Simulation summary

Ni6SiGe (R-3m) (2 + 2 superlattice) was studied in GGA-PBEsol, where its atomic volume equals 10.7 A^3/atom.
Within r²SCAN, the (01-11) surface of Zr15WN16 (P-3m1) is found to have a surface energy of 1.93 J m⁻².
Cl$_{8}$Cu$_{2}$KTc (P$\bar{1}$, #2) was studied in r2SCAN+rVV10, where its total magnetic moment per atom equals 0.00 μB per atom.
The (100) surface of LaPd2Sb2 (P4/nmm) was studied in r²SCAN, where its workfunction equals 4.15 eV.
Within r²SCAN, BeZn2PbTe4 (P-42m) is found to have a formation energy per atom of -0.33 eV per atom.
Within r²SCAN, Mo$_{2}$N$_{6}$Sr$_{3}$ (Imm2, #44) is found to have an E above hull of 0.0 meV/atom, a cohesive energy of 5.10 eV per atom and a mass per unit volume of 5.09 g/cm³.
CB electrons in BaF$_{4}$H$_{2}$O$_{2}$Te (Pmn2$_{1}$, #31) was studied in HSE06 + spin-orbit coupling, where its maximum S²σ/τ at 300 K equals 15 ×10¹⁰ W/(m K² s), its maximum S²σ/τ at 600 K equals 20 ×10¹⁰ W/(m K² s) and its maximum S²σ/τ at 900 K equals 20 ×10¹⁰ W/(m K² s).
BaLi$_{4}$Pb$_{8}$ (I4/mmm, #139) was studied in r²SCAN, where its atomic volume equals 27.4 A^3/atom.